First-principles data

Crystal & Space group & Theory & Remark & Result \\
\hline
NaLi₆Pb₈Cl₂₄ & C2 & HSE06 hybrid DFT & - & volume of the conventional unit cell 4515 Å³; number of formula units Z 4; volume per atom 28.94 Å³ \\
Li₂VCoAs₂ & P4̄m2 & r2SCAN meta-GGA & - & unit cell volume (6 atoms) 94.08 Å³; volume per atom 15.68 Å³ \\
Y₄GaS₃ & R3̄m & DFT (PBEsol) & - & cell volume (hexagonal axes, 24 atoms) 513.4 Å³ \\
Nb4AlB & P4/mcc & DFT (PBEsol) & - & unit cell volume (Z = 2) 182.7 Å³ \\
Ca₂Ag₂In₃ & C2/m & r2SCAN meta-GGA & - & unit-cell volume (Z = 2) 345.0 Å³; volume per atom 24.64 Å³ \\
CsRu2O6 & Fd-3m & r2SCAN meta-GGA & - & unit-cell volume 1036 Å³; number of formula units Z 8 \\
Sr₂ScWO₆ & P1̄ & r2SCAN+U & - & volume of the unit cell 129.8 Å³; number of atoms in the cell 10 \\
dolerophanite (Cu₂O(SO₄)) & - & PBE+D3 & - & volume of the unit cell (Z = 4) 387.5 Å³ \\
WCu₃Al₄ & Cmmm & HSE12s+SOC & - & unit cell volume (Z = 2) 220.1 Å³ \\
MgMnNi₂C & P4/mmm & DFT (PBEsol) & not the ground state & conventional cell volume 54.53 Å³; number of atoms in the cell 5 \\
Ag₂CdGeSe₂Te₂ & Fmm2 & DFT (PBEsol) & - & volume of the conventional unit cell 907.9 Å³; number of formula units Z 4 \\
Sr₂AgAuO₄ & C2/m & HSE06 hybrid DFT & - & volume of the conventional unit cell (Z = 2) 250.6 Å³; volume per atom 15.66 Å³ \\
ordered Sn₀.₂₅Si₀.₇₅ & P3m1 & RPBE & - & conventional cell volume (4 atoms) 97.96 Å³ \\
Nb₂CSi & Pmmn & PET-MAD-S 1.6 (machine-learned potential) & - & volume of the conventional unit cell (Z = 2) 112.0 Å³ \\
diamond cubic Si & - & PET-MAD-S 1.6 (machine-learned potential) & - & volume of the unit cell (8 atoms) 161.4 Å³ \\
ordered VI₁.₂₅Br₀.₇₅ & Cm & MACE-MPA-0+D3(BJ) (machine-learned potential) & not the ground state & volume of the conventional unit cell (24 atoms) 742.6 Å³ \\
PdGa & P213 & rev-vdW-DF2 & - & unit cell volume 120.0 Å³; number of formula units Z 4 \\
MnAl & P4/mmm & r2SCAN meta-GGA & - & volume of the unit cell 26.86 Å³; number of atoms in the cell 2; volume per atom 13.43 Å³ \\
KInTe₂ & I4̄m2 & rev-vdW-DF2 & - & cell volume 290.3 Å³; number of atoms in the cell 8 \\
MoSeTe & P6₃mc & rev-vdW-DF2 & - & cell volume V (Z = 2) 137.3 Å³; volume per atom 22.88 Å³ \\
Co₂Al & P6₃/mmc & BEEF-vdW & - & conventional cell volume (6 atoms) 70.35 Å³; volume per atom 11.72 Å³ \\
YAgSi & P6̄m2 & r2SCAN meta-GGA & - & cell volume V 61.72 Å³; number of atoms in the cell 3; volume per atom 20.57 Å³ \\
Na₃MgPd₂Cd₄ & P4/mbm & r2SCAN meta-GGA & - & unit-cell volume 438.2 Å³; number of formula units Z 2; volume per atom 21.91 Å³ \\
CoZrF₆ & R3̄ & DFT (PBEsol) & - & unit cell volume (hexagonal axes) 387.5 Å³; number of atoms in the cell 24; volume per atom 16.14 Å³ \\